First-principles data

- triclinic Ni2Sc3 in P-1, triclinic: r²SCAN cell volume V 270.3 Å³, number of formula units Z 3
- rhombohedral SnFe4Hf3 in R-3m, rhombohedral: r²SCAN+rVV10 cell volume (hexagonal axes) 355.8 Å³, number of formula units Z 3, volume per atom 14.82 Å³
- rhombohedral LaAgO2 in R-3m, rhombohedral: r²SCAN unit cell volume (hexagonal axes, Z = 3) 233.3 Å³
- hexagonal Hf4SiC3 in P6_3/mmc, hexagonal: PET-OMAD-S (machine-learned potential) unit cell volume (Z = 2) 220.8 Å³
- rhombohedral AlBi2ScO6 in R3, rhombohedral: GGA-PBEsol cell volume (hexagonal axes) 367.2 Å³, number of formula units Z 3
- hexagonal MgLi7 in P-6m2, hexagonal: GGA-PBEsol conventional cell volume (8 atoms) 162.0 Å³
- TiSiC2 in R3m: SevenNet-l3i5 (machine-learned potential) conventional cell volume (hexagonal axes) 143.6 Å³, number of atoms in the cell 12
- trigonal Ta2B3Se in P-3m1, trigonal: vdW-DF3-opt2 unit cell volume (12 atoms) 143.9 Å³
- CaAu2GaSn in P4/nmm: r²SCAN volume of the unit cell 222.0 Å³, number of atoms in the cell 10
- trigonal Ca3SeTe2 in P-3m1, trigonal: HSE cell volume 181.7 Å³, number of atoms in the cell 6
- monoclinic zirconium tetrachloride in P2/c, monoclinic: DFT-LDA volume of the conventional unit cell 248.0 Å³, number of atoms in the cell 10, volume per atom 24.80 Å³
- Cs2S3 in Cmc21: GGA-PBEsol cell volume 658.9 Å³, number of formula units Z 4
- monoclinic ordered CuGa0.5Al0.5O2 in C2/m, monoclinic: GGA-PBE unit cell volume (16 atoms) 173.6 Å³
- cubic RhCaAs in P2_13, cubic: GGA-PBE cell volume 263.0 Å³, number of atoms in the cell 12, volume per atom 21.92 Å³
- cubic TiHfSnSrO6 in F-43m, cubic: GGA-PBE unit-cell volume 527.8 Å³, number of atoms in the cell 40
- Ga5Bi2AsSb2 in I-4m2: PET-OMat-S (machine-learned potential) cell volume V 602.8 Å³, number of atoms in the cell 20
- BaMgTi2O6 in Pmm2: GGA-PBE unit cell volume 141.4 Å³, number of atoms in the cell 10
- zinc-blende ScN in F-43m: DFT-LDA cell volume 111.1 Å³, number of formula units Z 4
- SnSiO4 in P4122: OFR2 unit cell volume 530.5 Å³, number of formula units Z 4, volume per atom 22.10 Å³
- orthorhombic IrBaP in Cmce, orthorhombic: r²SCAN conventional cell volume 595.0 Å³, number of formula units Z 8
- orthorhombic CsAsO3 in Pmmn, orthorhombic: r²SCAN unit cell volume 197.5 Å³, number of atoms in the cell 10, volume per atom 19.75 Å³
- VCoB in Pmma: r²SCAN volume of the unit cell 170.1 Å³, number of formula units Z 6
- trigonal Mo2FeKO8 in P-3m1, trigonal: PBE+U volume of the unit cell (12 atoms) 209.6 Å³, volume per atom 17.47 Å³
- monoclinic Nb4Sr3O12F2 in C2/c, monoclinic: r²SCAN volume of the unit cell 1161 Å³, number of formula units Z 4, volume per atom 13.82 Å³